Simulation summary

Bi2TlLi (P4/mmm)
functional: r2SCAN+rVV10
ρ: 9.34 g/cm3
formation energy ΔEcp relative to the most competing phases: 77 meV atom⁻¹
cohesive energy (E_coh): 2.41 eV per atom
D(EF): 0.38 per eV per atom

K3Cu2O4 (Cmcm)
functional: r²SCAN
ρ: 3.46 g/cm3
formation energy ΔEcp relative to the most competing phases: -14 meV atom⁻¹
cohesive energy (E_coh): 3.63 eV per atom

ThO(CN2) (P21/m)
functional: r²SCAN
ρ: 7.33 g/cm3
cohesive energy (E_coh): 6.93 eV per atom

Ga3Mg4B6 (R-3m)
functional: r²SCAN
ρ: 3.92 g/cm3
formation energy ΔEcp relative to the most competing phases: 43 meV atom⁻¹
cohesive energy (E_coh): 4.16 eV per atom
D(EF): 0.23 per eV per atom

lithium hexachlorozirconate (Li2ZrCl6) (P-31m)
functional: r²SCAN
ρ: 2.68 g/cm3
formation energy ΔEcp relative to the most competing phases: 30 meV atom⁻¹
cohesive energy (E_coh): 3.93 eV per atom
experiment: Li2ZrCl6 (phase not stated): density 2.5 g/cm³ (298 K)

BeLiGe (P-6m2)
functional: GGA-PBE
ρ: 3.55 g/cm3
formation energy ΔEcp relative to the most competing phases: 114 meV atom⁻¹
cohesive energy (E_coh): 3.10 eV per atom
D(EF): 0.22 per eV per atom

Ni2TeO6 (P42/mnm)
functional: r²SCAN
ρ: 6.31 g/cm3
formation energy ΔEcp relative to the most competing phases: -5 meV atom⁻¹
cohesive energy (E_coh): 4.23 eV per atom

MoO3·H2O (P21)
functional: r2SCAN+rVV10
ρ: 3.87 g/cm3
cohesive energy (E_coh): 4.81 eV per atom
experiment: H2MoO4 (phase not stated): density 3.112 g/cm³